DFT results

At the r2SCAN level, Heusler CuAuZn2 shows a unit cell volume (Z = 4) of 226.2 Å³.